Calculated properties

Compound & Space group & Theory & E$_f$ [eV per atom] & experimental value \\
\hline
tetragonal BaAu$_2$SnBi & I-4m2 & r2SCAN+rVV10 & -0.56 & - \\
hexagonal ordered V$_2$Ga$_{0.5}$Al$_{0.5}$N & P-6m2 & r2SCAN & -0.88 & - \\
V4Pt & R-3m & PET-MAD-S 1.6 (machine-learned potential) & -0.32 & - \\
orthorhombic Na$_2$LiGaSb$_2$ & Ibam & r2SCAN+rVV10 & -0.53 & - \\
B$_2$S$_3$-I & - & BEEF-vdW & -0.45 & formation enthalpy -60.3 kcal/mol (298.15 K, crystalline) \\
orthorhombic Y$_3$RhPt$_2$Ga$_2$Sn & Amm2 & r2SCAN & -1.10 & - \\
trigonal TiCr$_2$CN$_2$ & P3m1 & r2SCAN+rVV10 & -0.63 & - \\
Co7Cu & Fm-3m & BEEF-vdW & 0.08 & - \\